Compound & Space group & System & Method & Remark & Result \\
\hline
NdIrSb & I41md & at 3 GPa & MS-B86bl & - & calculated band-gap energy 0.0 eV \\
tetragonal Ga$_2$Se$_4$Te & I4/m & V$_{Se}$ & r2SCAN+rVV10 with HSE06 band edges & - & zero-phonon line (ZPL) for electron capture at q = 0 1.63 eV; Franck-Condon shift d$_{FC}$ for capture of an electron by a center of charge 0 1.23 eV \\
tetragonal AgCa$_3$In$_{12}$ & P4/mmm & - & r2SCAN & - & free-carrier plasma energy without interband screening 6.16 eV; smallest principal Drude plasma energy ħω_p 5.20 eV; lowest plasmon energy 11.40 eV; Q$_{LSP}$ (−ε′/ε″) at 633 nm 1.6; solar-weighted absorptance of an optically thick sample 17 %; visible light transmittance of a 10 nm film 20 % \\
monoclinic AcNiSn & P2$_1$/c & - & r2SCAN & - & crystal density 8.75 g cm⁻³; signed distance to the hull of all other phases (positive above) -9 meV per atom; energy of cohesion 4.41 eV atom⁻¹; DOS(E$_F$) 0.77 per eV per atom \\
Ta6CoAl2 & P-62m & - & r2SCAN & - & ρλ product along the least favorable axis 52.7 ×10⁻¹⁶ Ω m² \\
Ba2SmReO6 & Fm-3m & - & r2SCAN & - & E$_{form}$ -2.9 eV atom⁻¹ \\
BeIn2S4 & I-42m & at 300 K & r2SCAN & - & a-axis lattice thermal conductivity 11 W/(m K); lattice contribution to the b-axis thermal conductivity 11 W/(m K); κ$_L$ along c 11 W/(m K) \\
Ca2Co3Pt & R-3m & - & r2SCAN & - & lowest optical-branch frequency at the BZ center (negative for an imaginary mode) 117.4 cm⁻¹ \\
monoclinic AlKSe$_2$ & C2/c & - & r2SCAN+rVV10 & - & m$_e$* at 14° from c 0.24 m_e; electron mass transverse to that direction 0.30 m_e \\
monoclinic Nb$_2$O$_6$Sr & P2$_1$/c & holes & HSE06 with spin–orbit coupling & The holes are so heavy that they may hop rather than move in bands, which the calculation assumes & Seebeck coefficient α for a doping density of 1e+18/cm³ at 300 K 768 μV K⁻¹; Seebeck coefficient α for a doping density of 1e+19/cm³ at 300 K 570 μV K⁻¹; Seebeck coefficient α for a doping density of 1e+20/cm³ at 300 K 373 μV K⁻¹; Seebeck coefficient α for a doping density of 1e+21/cm³ at 300 K 183 μV K⁻¹ \\
tetragonal Al$_2$BInSb$_4$ & I$\bar{4}$ & - & r2SCAN & - & lowest optical-branch frequency at the BZ center (negative for an imaginary mode) 65.41 cm⁻¹ \\
orthorhombic ErIS & Pmmn & - & r2SCAN+rVV10 & - & magnitude of e²qQ/h at the I site 196 MHz; highest pure quadrupole resonance frequency of iodine 58.6 MHz \\
rhombohedral Br$_6$RbU & R$\bar{3}$ & - & r2SCAN+rVV10 & - & E$_{form}$ -1.6 eV atom⁻¹ \\
Tm4O4(BO3)Cl & P21/c & - & r2SCAN & - & B/G ratio 2.29; longitudinal speed of sound 4.92 km s⁻¹; shear sound velocity 2.58 km s⁻¹; mean acoustic wave velocity 2.89 km s⁻¹; Θ$_D$ 363 K; minimum lattice thermal conductivity 1.0 W/(m K) \\
rhombohedral Mn$_3$OsTa$_2$ & R$\bar{3}$m & - & r2SCAN & - & electric field gradient (EFG) V$_{zz}$ at tantalum nuclei 2.58 ×10²¹ V/m²; electric field gradient asymmetry η at the tantalum nucleus 0.00; magnitude of e²qQ/h at the Ta site 198 MHz; highest pure quadrupole resonance frequency of tantalum 42.4 MHz; electric field gradient (EFG) V$_{zz}$ at manganese nuclei -2.38 ×10²¹ V/m²; electric field gradient asymmetry η at the manganese nucleus 0.31 \\
cubic ZrMo$_2$ (111) deposited on orthorhombic ditungsten carbide (010) & - & - & r2SCAN+rVV10 & - & work of separation 5.44 J/m^2; shortest interfacial contact distance 2.13 Å; Φ(ZrMo$_2$) − Φ(W$_2$C) 0.05 eV \\
Ca2Pd3O8 & R-3m & - & r2SCAN & - & ω$_{LO}$,max 665 cm⁻¹ \\
monoclinic Br$_4$CsOV & C2 & - & PBEsol & doubtful & direction-averaged optical dielectric constant 4.495; mean long-wavelength refractive index 2.120 \\
trigonal AlIrO$_6$Y & P$\bar{3}$1c & - & r2SCAN & - & C11 308 GPa; C12 137 GPa; C13 116 GPa; C33 205 GPa; C44 83.5 GPa; C15 24.8 GPa \\
K6MnSe4 & P63mc & at 300 K & r2SCAN+rVV10 & - & phonon frequency below which 50% of the heat is carried 28 cm⁻¹; phonon frequency below which 90% of the heat is carried 86 cm⁻¹ \\
orthorhombic Ni$_2$SnY$_2$ & Immm & (112) slab, ISPIN = 1 & r2SCAN+rVV10 & - & specific surface energy 1.3 J/m^2 \\
orthorhombic Co$_6$Ga$_6$Mg & Immm & - & r2SCAN & - & E$_{form}$ -0.2 eV atom⁻¹ \\
NaNbSe2 & P63/mmc & electrons & HSE06 with spin–orbit coupling & - & peak τ-scaled power factor σS²/τ at 300 K 22 ×10¹⁰ W/(m K² s); peak τ-scaled power factor σS²/τ at 600 K 59 ×10¹⁰ W/(m K² s); peak τ-scaled power factor σS²/τ at 900 K 90 ×10¹⁰ W/(m K² s) \\
orthorhombic AgAlCd$_2$S$_4$ & Pmn2$_1$ & - & HSE06 & - & calculated direct gap E$_g$^dir 2.65 eV \\